DFT results

We ran r2SCAN on tetragonal Hf<sub>7</sub>Ti<sub>2</sub>CdSn<sub>2</sub> (space group P4/mmm) and found that its total magnetic moment per formula unit is 0.00 μB. When monoclinic CsTlY<sub>2</sub>Te<sub>4</sub> (space group P2/m) is calculated with r²SCAN+rVV10, the total magnetic moment per formula unit is 0.00 μB. We ran r²SCAN+rVV10 on tetragonal NiAuBe (space group P4mm) and found that its magnetic moment is 0.00 μB per formula unit. We ran r²SCAN+rVV10 on triclinic KNb<sub>2</sub>Cl<sub>11</sub> (space group P-1) and found that its total spin moment is 0.00 μB/formula unit. We ran PBE on tetragonal Y<sub>2</sub>ZrNi<sub>4</sub>Si<sub>6</sub> (space group I4/mmm) and found that its magnetic moment is 0.00 μB/formula unit. When Li10MnFeN4 (space group P6/mmm) is calculated with r2SCAN (remark: the magnetic order is undecided), the M<sub>tot</sub> per f.u. is 7.02 μB. We ran r2SCAN on orthorhombic ScB<sub>3</sub>O<sub>6</sub> (space group Ibam) and found that its total magnetic moment is 0.00 μB per formula unit. When tetragonal KAg<sub>5</sub>Te<sub>2</sub>Se (space group P4<sub>2</sub>/mnm) is calculated with r²SCAN+rVV10, the total magnetic moment per formula unit is 0.00 μB. We ran HSE06 on cubic LiSr<sub>4</sub>B<sub>3</sub>N<sub>6</sub> (space group Im-3m) and found that its magnetic moment per formula unit is 0.00 μB. We ran r2SCAN on CoFeTe2 (space group Imm2, No. 44) (remark: another spin order may be lower) and found that its net moment is 3.42 μB/formula unit. We ran PBE+U on GdTlO2 (space group Pnma) and found that its net moment is 0.00 μB/formula unit. When orthorhombic EuNiB<sub>3</sub>O<sub>7</sub> (space group Cmme) is calculated with r²SCAN+U, the net magnetic moment is 8.00 μB/formula unit.